Computed values

Formula; Space group; System; Functional; Remark; Result
Ti2SnPtS8; P2/m; +1% biaxial strain in the (001) plane, other dimensions held; r²SCAN+D3(BJ); -; "avg. NN distance r_NN 2.441 angstrom; minimum first-shell coordination distance d_min of Sn 2.521 angstrom; longest Sn bond length in the first coordination shell 2.577 angstrom"
zircon-type HfSiO₄; -; pair made of Si-site P and Hf-site Ti; DFT-HSE06; "P_Si–Ti_Hf(-5) may not be converged; shallow levels aren't counted"; most negative thermodynamically stable charge state -5 e
SiO2; I-43m; -; DFT-r2SCAN; -; "elastic tensor component C11 61.6 GPa; elastic tensor component C12 -1.4 GPa; elastic tensor component C44 20.2 GPa"
intermetallic TmNiAl₄; Cmcm, No. 63; -; DFT-r2SCAN; -; mean imaginary dielectric constant ε₂ due to interband transitions at wavelengths of 800 to 2500 nm 38
intermetallic Fe₅Al₈; I4̄3m, No. 217; T = 300 K; DFT-r2SCAN; "metallic, and in good metals electrons carry most of the heat; the lattice part leaves out scattering by electrons, so may be too high"; "κ_lat 2.0 W/(m·K); monoisotopic lattice thermal conductivity 2.0 W/(m·K); lattice thermal conductivity of a polycrystal with 100 nm grains 1.8 W/(m·K); lattice component of thermal diffusivity 0.72 mm²/s; ρc_v 2.76 MJ/(m³ K); specific-heat-weighted anharmonic phonon linewidth in percent of frequency 3.1"
tungsten zirconium titanium nitride (WZr₂TiN₄); Pmm2, No. 25; -; SevenNet-l3i5 (machine-learned potential); without LO-TO splitting; highest-frequency Γ mode without LO–TO splitting 789 cm⁻¹
Mg2PtAuGa; C2/c; -; DFT-HSE06; -; heat of formation -0.7 eV per atom
nickel gallium chromium oxide (NiGaCrO₄); P4₁22, No. 91; -; r²SCAN+U; -; "Ni 3d orbital occupancy per atom 8.2; mean energy of the filled nickel 3d states measured from the valence band edge -2.62 eV; Ga 4s orbital occupancy per atom 0.5; mean energy of the filled gallium 4s states measured from the valence band edge -6.53 eV; Ga 4p orbital occupancy per atom 0.8; mean energy of the filled gallium 4p states measured from the valence band edge -4.58 eV"
lithium cerium fluoride (Li₆Ce₄F₁₉); I23, No. 197; -; r²SCAN+U; -; D(E_F) 0.61 per eV per atom
Na2CdCl4; C2/m; -; DFT-r2SCAN; doubtful; hole effective mass m_h* harmonically averaged over directions 1.130 m0
lithium indium sulfide (LiInS₂); I4₁/amd, No. 141; -; DFT-PBEsol; -; heat of formation -0.9 eV per atom
CsCoO2; Fd-3m; -; PBEsol+DMFT; -; "largest paramagnetic-state d-shell local moment at long times 3.614 Bohr magnetons; largest instantaneous d-shell magnetic moment 3.658 Bohr magnetons"
K2Pd3Se4; Fddd; at 300 K; r²SCAN+rVV10; -; "κ_lat (a axis) 1.5 W/(m·K); lattice thermal conductivity κ_l in the b direction 1.5 W/(m·K); lattice thermal conductivity κ_l in the c direction 0.44 W/(m·K)"
TlIn2I3; P21/m; -; r²SCAN+rVV10; -; "principal EFG component V_zz at the Tl site 1.79 ×10²¹ V/m²; EFG asymmetry (Tl) 0.23"
rhodium hafnium germanide (Rh₂HfGe); I4/mmm, No. 139; -; DFT-r2SCAN; -; "principal EFG component V_zz at the Ge site 3.24 ×10²¹ V/m²; EFG asymmetry (Ge) 0.00; magnitude of the Ge quadrupole coupling constant 15.4 MHz; highest Ge NQR frequency 2.56 MHz"
intermetallic Zr₃ScFe₂Pd₂; I4mm, No. 107; -; DFT-r2SCAN; -; "density ρ 7.672 g/cm³; avg. NN distance r_NN 2.788 angstrom; cell parameter a 4.617 angstrom; c 13.06 angstrom; mean Zr–neighbor distance (13 nearest neighbors) 2.981 angstrom; mean Sc–neighbor distance (13 nearest neighbors) 2.986 angstrom"
FrAmPo2; R-3m; -; r²SCAN+rVV10; -; calculated SOC-corrected band gap 0.00 eV
GeBi₂Te₄; R3̄m, No. 166; (101̄0) biaxial strain, ε = +2%; vdW-DF-C09; -; electron effective mass 0.12 m0
amorphous Ge30Ga7Te63; -; -; r²SCAN with HSE06's shift; "a learned potential made the glass; this method failed a lab check: Tauc gap, between like materials"; calculated optical band gap E_g from the Tauc plot 0.497 eV
intermetallic LaAgGa; Pmma, No. 51; -; DFT-r2SCAN; -; "principal EFG component V_zz at the La site -3.04 ×10²¹ V/m²; EFG asymmetry (La) 0.16; magnitude of the La quadrupole coupling constant 15.2 MHz; highest La NQR frequency 3.24 MHz; principal EFG component V_zz at the Ag site 14.1 ×10²¹ V/m²; EFG asymmetry (Ag) 0.91"
intermetallic LaNi₅Sn₂; Immm, No. 71; -; DFT-r2SCAN; -; "ε″ (interband, 0.5 eV) 93; ε″ (interband, 0.75 eV) 63; ε″ (interband, 1 eV) 41; ε″ (interband, 1.25 eV) 29; ε″ (interband, 1.5 eV) 21; ε″ (interband, 2 eV) 13"
zinc beryllium telluride (ZnBeTe₂); P4̄m2, No. 115; (1 1 2) surface plane; the study of adsorption in HSE06 (starting from r²SCAN+rVV10's structures); -; HSE06 adsorption energy of CO -0.68 eV
intermetallic ScZrIn₂; P4/mmm, No. 123; -; DFT-r2SCAN; -; B_0 85 GPa
Ba₂PbB₆O₁₂; R3̄c, No. 167; -; DFT-r2SCAN; -; "slope of E_g versus pressure 22.2 meV/GPa; calculated ∂E_g/∂(ln V) -0.92 eV; calculated hydrostatic deformation potential of the lowest direct gap (dE/d ln V) -0.43 eV; bulk modulus under hydrostatic loading 41.5 GPa"
monoclinic TaS3; P21/m; at 600 K; r²SCAN+rVV10; "metallic, and in good metals electrons carry most of the heat; the lattice part leaves out scattering by electrons, so may be too high"; "κ_lat (a axis) 0.84 W/(m·K); lattice thermal conductivity κ_l in the b direction 7.7 W/(m·K); lattice thermal conductivity κ_l in the c direction 1.5 W/(m·K)"
Sr₂MnTe₂F₂; P4̄m2, No. 115; (2 0 1) surface plane, Mn termination above Te, Sr, half a layer of F and Te, from the bulk band edges; DFT-HSE06; -; surface electron affinity χ 1.8 eV
CuInSeS; Cc, No. 9; S-site vacancy, growth conditions most conducive to defect formation; r²SCAN with HSE06 band edges; -; formation energy ΔE_f with the Fermi level at the center of the bandgap 1.36 eV
Bi2Mg4O9; P-3c1; Bi on Mg's site, site 4d at 1/3 2/3 0.02; r²SCAN with HSE06 band edges; further charges may be stable; "zero-phonon line energy E_ZPL for capture of a hole by the defect with charge +2 1.60 eV; reorganisation energy λ for hole capture by a centre of charge +2 0.68 eV; average phonon energy ⟨ħω⟩ for hole trapping at a defect of charge +2 62 meV; Huang–Rhys factor S (lower bound, hole capture, q = +2) 11.0"
intermetallic Ru₂NbAl; Fm3̄m, No. 225; positive charge carriers (holes); HSE06 + SOC; -; "absolute Seebeck coefficient S(T = 600 K) at doping level N = 1e+18 cm⁻³ -11 uV/K; absolute Seebeck coefficient S(T = 600 K) at doping level N = 1e+19 cm⁻³ 217 uV/K; absolute Seebeck coefficient S(T = 600 K) at doping level N = 1e+20 cm⁻³ 192 uV/K; absolute Seebeck coefficient S(T = 600 K) at doping level N = 1e+21 cm⁻³ 74 uV/K"
hexagonal WSi2; P6222; Ga on Si's site, in the growth that favours it most; r²SCAN with HSE06 band edges; Its formation energy is below zero at every Fermi level, so either the crystal takes up this defect in bulk, or a competing phase that would limit it isn't listed; "formation energy at the VBM for charge state 0 -0.14 eV; formation energy at the VBM for charge state -1 -0.14 eV"
intermetallic Sc₂IrCu; P4/mmm, No. 123; neutral Sc on the Ir site, 32-atom cell, chemical potentials of the pure elements; optB88-vdW; doubtful: it includes the strain energy of another functional's geometry; defect formation enthalpy ΔH_f 3.2 eV
ScHf₂NiIr₂Al₃; Amm2, No. 38; -; DFT-r2SCAN; -; "elastic tensor component C11 164 GPa; elastic tensor component C12 144 GPa; elastic tensor component C13 154 GPa; elastic tensor component C22 244 GPa; elastic tensor component C23 100 GPa; elastic tensor component C33 247 GPa"